CsSm₂Ag₃Te₅ (Cmcm) | r2SCAN+rVV10 | Cs 5p electron count per atom (filled states) 6.0 | VBM-referenced center of mass of the occupied Cs 5p partial DOS -8.70 eV | Ag 4d electron count per atom (filled states) 9.9 | VBM-referenced center of mass of the occupied Ag 4d partial DOS -4.33 eV | Sm 5d electron count per atom (filled states) 2.0 | Te 5s electron count per atom (filled states) 1.8
Ba₂CuAu₆Ga (R3̄m) | DFT (r2SCAN) | Ga 4s electron count per atom (filled states) 1.3 | centroid of the occupied Ga 4s PDOS (EF = 0) -7.49 eV | Ga 4p electron count per atom (filled states) 2.9 | centroid of the occupied Ga 4p PDOS (EF = 0) -3.47 eV
Au₂SbTe (R3m) | DFT (r2SCAN) | Au 5d electron count per atom (filled states) 9.6 | centroid of the occupied Au 5d PDOS (EF = 0) -4.68 eV | Sb 5s electron count per atom (filled states) 1.9 | centroid of the occupied Sb 5s PDOS (EF = 0) -9.15 eV | Sb 5p electron count per atom (filled states) 3.2 | centroid of the occupied Sb 5p PDOS (EF = 0) -3.42 eV
KLaSiTe4 (P21) | r2SCAN+rVV10 | K 3p electron count per atom (filled states) 6.0 | VBM-referenced center of mass of the occupied K 3p partial DOS -13.94 eV | La 5d electron count per atom (filled states) 1.8 | La 4f electron count per atom (filled states) 0.2 | VBM-referenced center of mass of the occupied La 4f partial DOS -1.03 eV | Si 3p electron count per atom (filled states) 2.5